Within r²SCAN+rVV10, K9O2Br3F [P-3m1] is found to have a Re ε_r at 633 nm wavelength of 1.3 and an imaginary part of the relative permittivity at 633 nm of 0.08.

rhombohedral Ti₂CN [R3̄m] was studied in DFT-r2SCAN, where its Re ε_r at 633 nm wavelength equals 3.2 and its imaginary part of the relative permittivity at 633 nm equals 6.1.

Sc3RuPt2 [P4/mmm] was studied in DFT-r2SCAN, where its Re ε_r at 633 nm wavelength equals -7.0 and its imaginary part of the relative permittivity at 633 nm equals 12.

tetragonal Ir₄TaCa₂Ge₃ [P4̄m2] was studied in DFT-r2SCAN, where its Re ε_r at 633 nm wavelength equals -1.2 and its imaginary part of the relative permittivity at 633 nm equals 19.

orthorhombic Pd₅BaAs₂ [Immm] was studied in DFT-r2SCAN, where its Re ε_r at 633 nm wavelength equals 2.5 and its imaginary part of the relative permittivity at 633 nm equals 13.

Within DFT-r2SCAN, orthorhombic Pt₅RhHf₂ [Pbam] is found to have a Re ε_r at 633 nm wavelength of 11 and an imaginary part of the relative permittivity at 633 nm of 30.

Within DFT-r2SCAN, tetragonal CuErAs₂ [P4/nmm] is found to have a Re ε_r at 633 nm wavelength of 2.5 and an imaginary part of the relative permittivity at 633 nm of 13.

Within DFT-r2SCAN, tetragonal Ir₂MgSc [P4/mmm] is found to have a Re ε_r at 633 nm wavelength of -6.9 and an imaginary part of the relative permittivity at 633 nm of 17.

tetragonal SnNb₁₄Ti [P4/mmm] was studied in DFT-r2SCAN, where its Re ε_r at 633 nm wavelength equals -8.1 and its imaginary part of the relative permittivity at 633 nm equals 20.

tetragonal AuAg₃Y₄ [P4/mmm] was studied in DFT-r2SCAN, where its Re ε_r at 633 nm wavelength equals -3.9 and its imaginary part of the relative permittivity at 633 nm equals 5.9.

Within DFT-r2SCAN, trigonal Ag₂Pt₃Pd [P3̄m1] is found to have a Re ε_r at 633 nm wavelength of -14 and an imaginary part of the relative permittivity at 633 nm of 18.

orthorhombic In₄RuNiSr₂ [Amm2] was studied in DFT-r2SCAN, where its Re ε_r at 633 nm wavelength equals -2.1 and its imaginary part of the relative permittivity at 633 nm equals 13.

orthorhombic Ru₄Hf₃P₄ [Immm] was studied in DFT-r2SCAN, where its Re ε_r at 633 nm wavelength equals 6.4 and its imaginary part of the relative permittivity at 633 nm equals 21.

orthorhombic Al₂AgLaSi [Imm2] was studied in DFT-r2SCAN, where its Re ε_r at 633 nm wavelength equals 2.7 and its imaginary part of the relative permittivity at 633 nm equals 18.

Within DFT-r2SCAN, orthorhombic Al₄CoLa [Cmcm] is found to have a Re ε_r at 633 nm wavelength of 3.3 and an imaginary part of the relative permittivity at 633 nm of 22.

Rh3PdGa4 [Pmmm] was studied in DFT-r2SCAN, where its Re ε_r at 633 nm wavelength equals 0.20 and its imaginary part of the relative permittivity at 633 nm equals 12.

Pd4Zn3Al2 [C2/m] was studied in DFT-r2SCAN, where its Re ε_r at 633 nm wavelength equals -10 and its imaginary part of the relative permittivity at 633 nm equals 9.9.

tetragonal BeCr₂B₂ [P4/mbm] was studied in DFT-r2SCAN, where its Re ε_r at 633 nm wavelength equals 12 and its imaginary part of the relative permittivity at 633 nm equals 26.

Within DFT-r2SCAN, La3Ag2Ga7 [R-3m] is found to have a Re ε_r at 633 nm wavelength of -3.3 and an imaginary part of the relative permittivity at 633 nm of 30.

Within DFT-r2SCAN, tetragonal Pt₄CaSr₂Ge₃ [P4̄m2] is found to have a Re ε_r at 633 nm wavelength of -4.5 and an imaginary part of the relative permittivity at 633 nm of 8.1.

orthorhombic ZnAu₃Th₂ [Imm2] was studied in DFT-r2SCAN, where its Re ε_r at 633 nm wavelength equals -8.4 and its imaginary part of the relative permittivity at 633 nm equals 22.

Mg2AgAu5 [Pbam] was studied in DFT-r2SCAN, where its Re ε_r at 633 nm wavelength equals -13 and its imaginary part of the relative permittivity at 633 nm equals 7.1.

Within DFT-r2SCAN, orthorhombic AlZn₃Sr₂ [Fmmm] is found to have a Re ε_r at 633 nm wavelength of -11 and an imaginary part of the relative permittivity at 633 nm of 4.9.

monoclinic OsSc₃C₄ [C2/m] was studied in DFT-r2SCAN, where its Re ε_r at 633 nm wavelength equals 5.3 and its imaginary part of the relative permittivity at 633 nm equals 16.